Formula	Space group	System	Functional	Remark	Result	experiment
As1 P1	R3m	-	the RPA on formation and cohesion (on r2SCAN's orbitals)	-	formation energy by the RPA 0.08 eV per atom	-
S3 Sb2	P2_1/c	-	r2SCAN+rVV10	-	energy above hull 34 meV/atom; cohesive energy 3.25 eV/atom; density 4.32 g/cm³; formation energy with spin-orbit coupling -0.277 eV/atom	S3 Sb2 (Pnma): cohesive energy = 3.12 eV per atom (heats of formation); S3 Sb2 (black, Pnma): density = 4.64 g/cm³ (298 K); S3 Sb2 (violet): formation enthalpy = -33.9 kcal/mol
F8 Hg1 Li1 Zn2	Cmmm	-	r2SCAN shifted to the HSE06 gap	-	refractive index at 589 nm (along a) 1.30; refractive index at 589 nm (along b) 1.56; refractive index at 589 nm (along c) 3.58	-
Nb12 Sn3 Te1	Pmmm	-	r²SCAN	-	unscreened plasma energy of free electrons 2.71 eV; least unscreened plasma energy over polarisations 2.62 eV; lowest plasmon 19.75 eV; sunlight absorbed by an opaque piece 40 %; daylight through a 10 nm film 16 %; width of hyperbolic range 0.00 eV	-
a-Sb0.51Se0.26Ge0.17Te0.06	-	-	r2SCAN with HSE06's shift	a learned potential made the glass; this method failed a lab check: Tauc gap, between like materials	theoretical Tauc gap 0.343 eV	-
C2H6CdO6	P2_1/c	-	r2SCAN+rVV10	-	energy above hull 91 meV/atom; cohesive energy 4.26 eV/atom; density 2.57 g/cm³	-
O9 Ta2 Zn4	P-3c1	-	r²SCAN	-	distance to the next valence band 0.00 eV	-
Cr2 O7 Y2	I4_1/a	-	r2SCAN+U	-	largest atomic moment 1.76 μB; magnetisation 0.38 T; lead of parallel spins over the best other order 17 meV per magnetic atom	-
La2Ag6Al9	P6/mmm	-	r²SCAN	-	permittivity at 633 nm (ε1) -6.2; permittivity at 633 nm (ε2) 24	-
Au6 In1 Mg1	Amm2	-	r²SCAN	-	shear modulus 21.5 GPa; Young's modulus 61.2 GPa; Poisson ratio 0.42; density 15.4 g/cm³; hydrostatic bulk modulus 129 GPa; universal anisotropy index 0.21	-
LaSi2P6	Cmc21	(110) surface, ending in P over 2 P, from the bulk band edges	r²SCAN	-	surface ionization energy 5.1 eV	-
Co1 Ir2 V3	C2/m	-	AM05	-	theoretical band gap 0.0 eV	-
In3Al3P4As2	P3m1	-	HSE	-	electron effective mass 0.34 m_e	-
HfMnRhPt	I-4m2	-	r²SCAN	-	electrons per atom (filled shells, Pt 5d) 8.9; band centre from the Fermi level (filled shells, Pt 5d) -4.29 eV	-
In2 Mg1 Po4	I-42m	-	r2SCAN+rVV10	-	electron effective mass 0.05 m_e	-
La2 Zn1	Cmcm	-	r²SCAN	-	unscreened plasma energy of free electrons 3.00 eV; least unscreened plasma energy over polarisations 2.65 eV; lowest plasmon 11.24 eV; plasmonic quality −ε1/ε2 at 633 nm 0.52; sunlight absorbed by an opaque piece 34 %; daylight through a 10 nm film 21 %	-